Simulation summary

AcNbO4 (space group I4_1/a)
functional: DFT-r2SCAN
volume: 15.3 Å³/atom